Simulation summary

At the DFT (PBE) level, GaAl5As6 (C2/m) shows a unit cell volume (24 atoms) of 451.3 Å³. According to CHGNet 0.3.0 (machine-learned potential), LaTiNO2 (No. 51) has a unit cell volume of 124.4 Å³ and a number of atoms in the cell of 10. At the MACE-MPA-0 (machine-learned potential) level, BaPbNb2O6 (No. 225) shows a unit cell volume of 567.7 Å³ and a number of atoms in the cell of 40. According to r²SCAN+U, LiCa7Fe8Te8O48 (No. 1) has a unit cell volume of 905.8 Å³, a number of atoms in the cell of 72 and a volume per atom of 12.58 Å³. At the r2SCAN meta-GGA level, Cu3Fe3Ga2Te8 (P-4) shows a unit cell volume of 435.7 Å³ and a number of atoms in the cell of 16. According to DFT (PBE), Ga3P2Sb (No. 44) has a unit cell volume of 282.5 Å³ and a number of atoms in the cell of 12. At the r2SCAN meta-GGA level, CsK3Li2Sb2 (No. 6) shows a unit cell volume of 301.5 Å³, a number of formula units Z of 1 and a volume per atom of 37.69 Å³. At the EAM (force field) level, FeCo7 (No. 69) shows a unit cell volume (Z = 4) of 358.2 Å³ and a volume per atom of 11.19 Å³. At the DFT (PBEsol) level, TiTaNbMo3 (Cmm2) shows a unit cell volume of 193.4 Å³, a number of formula units Z of 2 and a volume per atom of 16.12 Å³. According to r2SCAN meta-GGA, YScAl4 (No. 216) has a unit cell volume (24 atoms) of 458.4 Å³. According to r2SCAN meta-GGA, LaYbO3 (Pnma) has a unit cell volume (Z = 4) of 295.0 Å³. According to r2SCAN meta-GGA, KZn2(HPO4)(PO4) (No. 2) has a unit cell volume (28 atoms) of 399.3 Å³. At the r2SCAN meta-GGA level, Pb3O5 (No. 64) shows a unit cell volume (128 atoms) of 1952 Å³ and a volume per atom of 15.25 Å³. At the r2SCAN meta-GGA level, diamond cubic Si shows a unit cell volume of 161.4 Å³ and a number of atoms in the cell of 8. According to PET-MAD-S 1.6 (machine-learned potential), SrTa2Sb2O11 (Cm) has a unit cell volume (Z = 2) of 492.6 Å³. At the rev-vdW-DF2 level, WMoSe2Te2 (No. 156) shows a unit cell volume (6 atoms) of 137.6 Å³. According to MACE-MPA-0 (machine-learned potential), Pb2HfTiO6 (Pmm2) has a unit cell volume of 139.7 Å³, a number of atoms in the cell of 10 and a volume per atom of 13.97 Å³. At the PET-OMat-S (machine-learned potential) level, LaPt3Al2 (No. 191) shows a unit cell volume of 110.8 Å³, a number of formula units Z of 1 and a volume per atom of 18.47 Å³. According to DFT (PBEsol), WIr (No. 123) has a unit cell volume of 29.50 Å³, a number of formula units Z of 1 and a volume per atom of 14.75 Å³. According to r2SCAN meta-GGA, PmSe (Fm-3m) has a unit cell volume (Z = 4) of 207.7 Å³. According to r2SCAN meta-GGA, FePd2Se2 (No. 72) has a unit cell volume of 333.6 Å³ and a number of formula units Z of 4. At the r2SCAN meta-GGA level, KVO3 (No. 57) shows a unit cell volume (Z = 4) of 313.2 Å³. At the DFT (PBEsol) level, Ru4GeSi (P-6m2) shows a unit cell volume of 80.11 Å³, a number of formula units Z of 1 and a volume per atom of 13.35 Å³. According to HSE06 hybrid DFT, phenacite-type Li2MoO4 has a unit cell volume (hexagonal axes, 126 atoms) of 1710 Å³ and a volume per atom of 13.57 Å³. At the r2SCAN meta-GGA level, Y2ScAlO6 (No. 77) shows a unit cell volume (Z = 4) of 450.4 Å³ and a volume per atom of 11.26 Å³. At the HSE06 hybrid DFT level, cubic perovskite CsHgCl3 shows a unit cell volume of 152.5 Å³ and a number of atoms in the cell of 5. According to vdW-DF3-opt2, Ba2NaO3 (No. 71) has a unit cell volume of 223.6 Å³ and a number of formula units Z of 2. At the DFT (PBEsol) level, cubic perovskite PbTiO3 shows a unit cell volume of 60.30 Å³ and a number of atoms in the cell of 5. According to r2SCAN meta-GGA, Sn2C (No. 119) has a unit cell volume (Z = 4) of 262.9 Å³. According to DFT (PBE), FeCoNi2B4 (No. 8) has a unit cell volume (32 atoms) of 255.2 Å³. According to DFT (PBEsol), beta-CuBr has a unit cell volume of 86.97 Å³, a number of formula units Z of 2 and a volume per atom of 21.74 Å³. According to DFT-LDA, B2 ZnAu (Pm-3m) has a unit cell volume of 29.85 Å³, a number of atoms in the cell of 2 and a volume per atom of 14.93 Å³.